Calculations on NiAs-type aluminium phosphide with r2SCAN meta-GGA yield an atomic volume of 16.0 Å3/atom.